Crystal & Symmetry & Theory & Result \\
\hline
TiPtCuZn & F-43m & DFT-r2SCAN & convex hull distance ΔE_hull 38 meV per atom; cohesive energy Ec 4.48 eV atom⁻¹; electronic DOS g(EF) 0.70 per eV per atom; bare Sommerfeld coefficient 6.56 mJ/(mol K²); density ρ 10.94 g/cm³; SOC-corrected formation energy -0.545 eV atom⁻¹ \\
Rh3SnB & R-3m & DFT-r2SCAN & convex hull distance ΔE_hull 40 meV per atom; cohesive energy Ec 5.57 eV atom⁻¹; electronic DOS g(EF) 0.59 per eV per atom; bare Sommerfeld coefficient 7.00 mJ/(mol K²); density ρ 10.22 g/cm³; SOC-corrected formation energy -0.408 eV atom⁻¹ \\
EuMgCdP2 & P3m1 & DFT-r2SCAN & convex hull distance ΔE_hull 0.0 meV per atom; cohesive energy Ec 3.31 eV atom⁻¹; electronic DOS g(EF) 0.05 per eV per atom; bare Sommerfeld coefficient 0.65 mJ/(mol K²); density ρ 5.13 g/cm³ \\
LaRhSbO & P4/nmm & DFT-r2SCAN & convex hull distance ΔE_hull 0.0 meV per atom; cohesive energy Ec 5.74 eV atom⁻¹; electronic DOS g(EF) 0.52 per eV per atom; bare Sommerfeld coefficient 4.92 mJ/(mol K²); density ρ 7.81 g/cm³; SOC-corrected formation energy -2.049 eV atom⁻¹ \\